First-principles data

Al4As5Ga in #8 was studied in DFT-LDA, where its unit cell volume equals 447.4 Å³ and its number of formula units Z equals 2. LiMnS2 in #58 was studied in DFT (r2SCAN), where its unit cell volume (Z = 2) equals 130.1 Å³ and its volume per atom equals 16.26 Å³. Within hybrid DFT (HSE06), OsZr4 in #2 is found to have a unit cell volume (Z = 1) of 104.0 Å³ and a volume per atom of 20.80 Å³. NbRuIr2 in P4/mmm was studied in DFT (r2SCAN), where its unit cell volume equals 58.80 Å³, its number of atoms in the cell equals 4 and its volume per atom equals 14.70 Å³. Within DFT (r2SCAN), Cu5Ga4Zn in #123 is found to have a unit cell volume (10 atoms) of 131.7 Å³. Within BLYP, L12 Pt3Ni in Pm-3m is found to have a unit cell volume of 61.76 Å³ and a number of formula units Z of 1. Within r2SCAN+rVV10, Bi2Pd in #139 is found to have a unit cell volume of 148.3 Å³ and a number of atoms in the cell of 6. Ca2Cu2O2S2Zn in #139 was studied in SevenNet-l3i5+D3(BJ) (machine-learned potential), where its unit cell volume (18 atoms) equals 254.2 Å³. Within DFT-LDA, K3P in #194 is found to have a unit cell volume (8 atoms) of 256.6 Å³. Hf2Ir2Co2InZn in P-4m2 was studied in PET-OMat-S (machine-learned potential), where its unit cell volume (8 atoms) equals 126.9 Å³. Sn6In6P2N in C2/m was studied in PET-OMat-S (machine-learned potential), where its unit cell volume equals 765.3 Å³ and its number of atoms in the cell equals 30. Cs2AgInCl6 double perovskite in Fm-3m was studied in DFT (PBEsol), where its unit cell volume (Z = 4) equals 1119 Å³. Within optB86b-vdW, AlBi2InSe5 in #156 is found to have a unit cell volume (Z = 1) of 240.6 Å³. Within DFT (PBEsol), Ga2InSbAs2 in P3m1 is found to have a unit cell volume of 158.9 Å³, a number of formula units Z of 1 and a volume per atom of 26.49 Å³. Within PET-OMat-S (machine-learned potential), N3Ti2Zr in #65 is found to have a unit cell volume (24 atoms) of 254.4 Å³ and a volume per atom of 10.60 Å³. CdMgO7Zn5 in #160 was studied in hybrid DFT (HSE06), where its unit cell volume (hexagonal axes) equals 524.1 Å³ and its number of formula units Z equals 3. O9Sn2Sr3Zr in #123 was studied in DFT (r2SCAN), where its unit cell volume (15 atoms) equals 206.2 Å³. PbFI in P4/nmm was studied in DFT (PBEsol), where its unit cell volume equals 157.1 Å³ and its number of atoms in the cell equals 6. Within DFT (PBEsol), AsNb in #109 is found to have a unit cell volume of 137.1 Å³, a number of atoms in the cell of 8 and a volume per atom of 17.13 Å³. HfZrCS in R3m was studied in DFT (r2SCAN), where its unit cell volume (hexagonal axes) equals 182.1 Å³ and its number of atoms in the cell equals 12. Within DFT (PBEsol), Al5As2P3 in #119 is found to have a unit cell volume of 428.2 Å³, a number of formula units Z of 2 and a volume per atom of 21.41 Å³. Within HSEsol, PdPtZnZr in #44 is found to have a unit cell volume of 128.0 Å³ and a number of atoms in the cell of 8. Within DFT (r2SCAN), FeB-type TiSi in Pnma is found to have a unit cell volume of 117.9 Å³ and a number of atoms in the cell of 8. CdMg4S5 in #160 was studied in PBE+D3(BJ), where its unit cell volume (hexagonal axes) equals 699.8 Å³ and its number of formula units Z equals 3. Within SevenNet-0 (machine-learned potential), Ba2F8Si in #12 is found to have a unit cell volume of 383.6 Å³, a number of atoms in the cell of 22 and a volume per atom of 17.43 Å³. Within PET-OMAD-S (machine-learned potential), NbTa5 in #10 is found to have a unit cell volume (6 atoms) of 105.9 Å³. Within hybrid DFT (HSE06), HgS2 in #205 is found to have a unit cell volume (12 atoms) of 265.9 Å³. Within DFT (r2SCAN), CaPb2Te3 in #71 is found to have a unit cell volume (12 atoms) of 411.6 Å³. Within hybrid DFT (HSE06), Pd3Tl2SeS in R3m is found to have a unit cell volume (hexagonal axes, 21 atoms) of 433.5 Å³. Within DFT (PBE), Ag3Pt in #221 is found to have a unit cell volume (4 atoms) of 68.35 Å³ and a volume per atom of 17.09 Å³. ZrHf2O6 in C222 was studied in DFT (PBEsol), where its unit cell volume equals 445.7 Å³ and its number of atoms in the cell equals 18. Within optB86b-vdW, S3Sn in #11 is found to have a unit cell volume of 192.6 Å³ and a number of atoms in the cell of 8.